{"formula": "CrV2NbN4", "sg": "R3m", "xc": "DFT (PBEsol)", "unit-cell volume (hexagonal axes, 24 atoms) [Å³]": 215.5, "volume per atom [Å³]": 8.980}
{"formula": "NbGaC2", "sg": "P-3m1", "xc": "PET-MAD-S 1.6 (machine-learned potential)", "unit-cell volume (Z = 2) [Å³]": 103.1}
{"formula": "rock-salt lead monotelluride", "sg": "Fm-3m, #225", "xc": "DFT (PBE)", "unit-cell volume (8 atoms) [Å³]": 281.5}
{"formula": "NiRuP", "sg": "Pnma, #62", "xc": "DFT (r2SCAN)", "unit-cell volume (12 atoms) [Å³]": 139.9, "volume per atom [Å³]": 11.66}
{"formula": "α-Sb5O7I", "xc": "DFT (PBEsol)", "remark": "it relaxed far from the starting structure", "unit-cell volume [Å³]": 969.8, "number of formula units Z": 4}
{"formula": "Cs2HgF4", "sg": "I4/mmm, #139", "xc": "r²SCAN+rVV10", "unit-cell volume (14 atoms) [Å³]": 304.8}
{"formula": "HfTaC2", "sg": "P4/mmm, #123", "xc": "optB88-vdW", "unit-cell volume (4 atoms) [Å³]": 47.01}
{"formula": "barium orthotellurate", "sg": "P2_1/c, #14", "xc": "DFT (r2SCAN)", "unit-cell volume [Å³]": 341.2, "number of formula units Z": 2}
{"formula": "Mn2Rh3In", "sg": "Cmmm, #65", "xc": "DFT (r2SCAN)", "unit-cell volume (Z = 2) [Å³]": 178.8, "volume per atom [Å³]": 14.90}
{"formula": "YPdGa", "sg": "Pnma, #62", "xc": "DFT (PBE)", "unit-cell volume [Å³]": 239.3, "number of formula units Z": 4}
{"formula": "Gd3La3Ga2O10", "sg": "Fmm2", "xc": "MACE-MPA-0 (machine-learned potential)", "unit-cell volume (Z = 4) [Å³]": 1116}
{"formula": "tetragonal rutile vanadium(IV) oxide", "xc": "DFT (r2SCAN)", "unit-cell volume [Å³]": 58.81, "number of formula units Z": 2, "volume per atom [Å³]": 9.801}
{"formula": "CaNi6Si4", "sg": "P-6m2, #187", "xc": "DFT (r2SCAN)", "unit-cell volume [Å³]": 137.2, "number of atoms in the cell": 11}
{"formula": "Co3NCl2I", "sg": "Pm, #6", "xc": "DFT (LDA)", "remark": "doubtful", "unit-cell volume [Å³]": 112.9, "number of atoms in the cell": 7}
{"formula": "CuPdS2", "sg": "Pmna, #53", "xc": "r²SCAN+rVV10", "unit-cell volume (8 atoms) [Å³]": 144.7}
{"formula": "Yb2PdIr3", "sg": "R-3m, #166", "xc": "DFT (PBEsol)", "remark": "doubtful: two programs disagree under PBEsol", "unit-cell volume (hexagonal axes) [Å³]": 315.7, "number of atoms in the cell": 18}
{"formula": "Na3Mo(PO4)2", "sg": "P-3m1, #164", "xc": "r²SCAN+U", "unit-cell volume [Å³]": 168.1, "number of atoms in the cell": 14}
{"formula": "BaO", "sg": "P63/mmc", "xc": "SevenNet-0 (machine-learned potential)", "unit-cell volume [Å³]": 101.8, "number of atoms in the cell": 4, "volume per atom [Å³]": 25.45}
{"formula": "Sc3Ag2Ga4", "sg": "C2/m", "xc": "SevenNet-l3i5 (machine-learned potential)", "unit-cell volume [Å³]": 335.4, "number of atoms in the cell": 18}
{"formula": "Zn2SSe", "sg": "P-4m2, #115", "xc": "LAK", "unit-cell volume [Å³]": 175.9, "number of formula units Z": 2}
{"formula": "MnTe4", "sg": "P4/mcc, #124", "xc": "PET-OMat-S (machine-learned potential)", "remark": "not the ground state", "unit-cell volume (Z = 2) [Å³]": 301.8}
{"formula": "AuAlS2", "sg": "I-42d, #122", "xc": "DFT (r2SCAN)", "unit-cell volume [Å³]": 333.1, "number of formula units Z": 4}
{"formula": "face-centered cubic titanium", "xc": "DFT (PBE)", "unit-cell volume [Å³]": 69.11, "number of atoms in the cell": 4}
{"formula": "Mn4Rh4BiSb3", "sg": "P-43m, #215", "xc": "DFT (PBEsol)", "unit-cell volume [Å³]": 221.0, "number of formula units Z": 1}
{"formula": "Sr2HfTiO6", "sg": "P4/mcc", "xc": "SevenNet-l3i5 (machine-learned potential)", "unit-cell volume (20 atoms) [Å³]": 262.3}
{"formula": "BiSbSTe2", "sg": "Cm, #8", "xc": "r²SCAN+rVV10", "unit-cell volume (Z = 2) [Å³]": 308.7}
{"formula": "YAl", "sg": "Cmcm", "xc": "PET-OMat-S (machine-learned potential)", "unit-cell volume (Z = 4) [Å³]": 197.5}
{"formula": "Li6TaNb4VCo6Al6", "sg": "P1, #1", "xc": "hybrid DFT (HSE06)", "unit-cell volume (24 atoms) [Å³]": 311.9}
{"formula": "Ga2HfS4Cl2", "sg": "P-3m1", "xc": "r²SCAN+rVV10", "unit-cell volume [Å³]": 209.0, "number of formula units Z": 1}
{"formula": "Ba2ZrSnO6", "sg": "P4/mmm, #123", "xc": "DFT (r2SCAN)", "unit-cell volume (Z = 1) [Å³]": 145.0, "volume per atom [Å³]": 14.50}
{"formula": "Rb(AsF3)(BF4)", "sg": "P-1, #2", "xc": "DFT (r2SCAN)", "unit-cell volume (Z = 2) [Å³]": 345.2, "volume per atom [Å³]": 17.26}
{"formula": "Si4C3Ge", "sg": "Cm, #8", "xc": "CHGNet 0.3.0 (machine-learned potential)", "unit-cell volume (16 atoms) [Å³]": 200.9}